Compound	Space group	Functional	Remark	Result
SiBAsO6	#1	r2SCAN+rVV10	-	cell volume (9 atoms) 96.84 Å³
LiOsSi2O6	Fm-3m	DFT (r2SCAN)	-	cell volume 437.6 Å³; number of atoms in the cell 40; volume per atom 10.94 Å³
Hf2SnPbO6	#123	DFT (PBEsol)	doubtful	cell volume (10 atoms) 137.9 Å³
W6VTi	#123	DFT (r2SCAN)	-	cell volume (Z = 1) 123.8 Å³
Y2Fe8Co9	R-3m	DFT (r2SCAN)	-	cell volume (hexagonal axes) 749.6 Å³; number of atoms in the cell 57
ReCoO4	#71	r2SCAN+U+rVV10	-	cell volume 254.9 Å³; number of atoms in the cell 24
wurtzite CdS	P63mc	DFT (PBEsol)	-	cell volume (Z = 2) 98.83 Å³
Ge8S3Se5	#12	PW91	-	cell volume 717.4 Å³; number of atoms in the cell 32; volume per atom 22.42 Å³